[r2SCAN+rVV10 shifted to the HSE06 gap] C15H11Br2N3Zn in C2/c: refractive index extrapolated to infinite wavelength = 1.90, optical dielectric constant = 3.60, optical constant n at 589 nm = 1.97, birefringence in the long-wavelength limit = 0.415, optical birefringence at 589 nm = 0.493, Abbe's number = 15